Within HSE06 hybrid DFT, TcCoO5 (#15) is found to have a maximum absolute local magnetic moment on Co (atomic-sphere integration) of 2.79 μ_B.